Simulation summary

Calculations on Si2O2NF in #9 with optB86b-vdW yield an exfoliation energy (E_exf) of 14.5 meV/Å^2. With DFT (r2SCAN), we obtain for In3O6B in #146 a conduction-band density of states effective mass of 0.28 m_e, a lightest principal electron mass of 0.26 m_e, an electron effective mass in the heaviest direction of 0.35 m_e, an energy separation to the next conduction band at the CBM of 3.86 eV, a DOS effective mass md* for holes of 7.58 m_e and a smallest principal effective mass of holes of 1.80 m_e. Calculations on CsAgFeTe2 in I-4m2 with r²SCAN+rVV10 yield a shear elastic modulus of 11 GPa and a Young's modulus E of 30 GPa. Calculations on GaV2O4 in I41/amd with r²SCAN+U yield a maximum local magnetic moment of 1.82 μ_B and a magnetization of 0.00 T. With DFT (PBEsol), we obtain for lanthanum monohydride in #194 a density ρ of 6.748 g/cm^3, a nearest-neighbor distance averaged over all atoms of 2.599 Å, a unit-cell parameter a of 3.452 Å, a c-axis lattice parameter of 6.672 Å and an average H-site bond length (6 nearest neighbors) of 2.599 Å. With r²SCAN+U, we obtain for CrMn2O6 in #8 a mean atomic volume of 10 Å3/atom. With r²SCAN+rVV10, we obtain for ZnCdLi2 in #216 a magnetic moment of 0.0 μB per atom. With r²SCAN+rVV10, we obtain for BeCuF4 in #14 (remark: the magnetic order is undecided) an energy advantage of parallel spin alignment over the best alternative arrangement of -1 meV per magnetic atom. With DFT (PBEsol), we obtain for the (0001) surface of hexagonal Gd2O3 in P-3m1 (5.8 Å film) a surface ionization energy of 5.9 eV. With r²SCAN+rVV10, we obtain for Si2O3ClF in #31 a density ρ of 2.49 g/cm^3, an energy above the lowest-energy combination of other phases of 4 meV per atom and a cohesive energy of 5.75 eV/atom. Calculations on NiLuBN in #129 with r²SCAN, for the best-conducting or the mean polarisation yield a ħω_p of the lowest plasmon (most conductive polarisation or polarisation average) of 19.72 eV. Calculations on HgNa2O2 in #139 with PET-OMAD-S (machine-learned potential) yield a K0 of 45 GPa.